Simulation summary

r2SCAN predicts that Hf4PtGa (P4/mcc) has a net magnetic moment μ of 0.04 Bohr magnetons per atom.
r2SCAN gives PaCrSe4 (#15) a net magnetic moment μ of 0.50 Bohr magnetons per atom.
PBEsol predicts that Ce2Au2SiGe (P3m1) (1 + 1 superlattice) has a net magnetic moment μ of 0.28 Bohr magnetons per atom.
r2SCAN gives Zr2YLa (#99) a net magnetic moment μ of 0.00 Bohr magnetons per atom.
r2SCAN+rVV10 gives CuK5I4 (#139) a net magnetic moment μ of 0.00 Bohr magnetons per atom.
r2SCAN predicts that ordered Hf0.5Zr0.5Mn2 (#216) (parallel spin alignment) has a net magnetic moment μ of 0.76 Bohr magnetons per atom.
r2SCAN predicts that Ag2MnSe3 (C2/c) has a net magnetic moment μ of 0.57 Bohr magnetons per atom.
r2SCAN gives Fe5Co6Ga (Immm) a net magnetic moment μ of 2.06 Bohr magnetons per atom.
r2SCAN gives FeRhIr3B3 (Pmmm) a net magnetic moment μ of 0.00 Bohr magnetons per atom.
r2SCAN predicts that CoPdB (Fdd2) has a net magnetic moment μ of 0.20 Bohr magnetons per atom.
r2SCAN gives V2TlTeO8 (#12) a net magnetic moment μ of 0.00 Bohr magnetons per atom.
r2SCAN gives SnScY (#129) a net magnetic moment μ of 0.00 Bohr magnetons per atom.
r2SCAN+U predicts that MgV4O10 (Amm2) has a net magnetic moment μ of 0.00 Bohr magnetons per atom.
r2SCAN gives CuRh5Fe2 (#139) a net magnetic moment μ of 1.16 Bohr magnetons per atom.
r2SCAN predicts that Al2Fe7Si4 (#191) has a net magnetic moment μ of 1.15 Bohr magnetons per atom.
r2SCAN+U predicts that MoVAlO4 (#74) has a net magnetic moment μ of 0.00 Bohr magnetons per atom.
r2SCAN gives HfCu4Se4 (#121) a net magnetic moment μ of 0.00 Bohr magnetons per atom.
r2SCAN gives Zr2PuNa2S6 (#12) a net magnetic moment μ of 0.00 Bohr magnetons per atom.
r2SCAN+U gives Sr2FeMoO6 (SFMO) (#87) a net magnetic moment μ of 0.40 Bohr magnetons per atom. As measured, Sr2FeMoO6 (I4/m) has a saturation moment per atom of 0.326 μB (tetragonal double perovskite, 5 K, 11.69% Fe/Mo antisite defects).
r2SCAN+rVV10 predicts that RuLiBr6 (#12) has a net magnetic moment μ of 0.00 Bohr magnetons per atom.
r2SCAN+U predicts that BaW2O6 (C2/m) (remark: the magnetic order is undecided) has a net magnetic moment μ of 0.22 Bohr magnetons per atom.
r2SCAN predicts that Ni3CoFe2Re4 (#99) has a net magnetic moment μ of 0.69 Bohr magnetons per atom.
r2SCAN+rVV10 gives RuFeCa2B2 (#115) a net magnetic moment μ of 0.33 Bohr magnetons per atom.
v2-sregTM predicts that NiPt3Fe4 (#47) has a net magnetic moment μ of 1.70 Bohr magnetons per atom.
r2SCAN+rVV10 gives AlK8Sb4 (#227) a net magnetic moment μ of 0.07 Bohr magnetons per atom.
r2SCAN gives RuRa3NaO6 (#167) a net magnetic moment μ of 0.00 Bohr magnetons per atom.
r2SCAN gives Bi2Ca4O (#139) a net magnetic moment μ of 0.00 Bohr magnetons per atom.
r2SCAN+U predicts that CoBa3O4 (#15) has a net magnetic moment μ of 0.38 Bohr magnetons per atom.
r2SCAN+rVV10 predicts that CrSAt (Pmmn) has a net magnetic moment μ of 1.00 Bohr magnetons per atom.
PBEsol gives PdCo2RhO6 (R3) (R3 order with 50% unlike pairs) a net magnetic moment μ of 0.09 Bohr magnetons per atom.
r2SCAN+rVV10 gives PaLi2Te3 (#12) a net magnetic moment μ of 0.00 Bohr magnetons per atom.
r2SCAN gives the (110) surface of Zn2PtCo (#225) (8.3-Å-thick slab) a net magnetic moment μ of 0.40 Bohr magnetons per atom.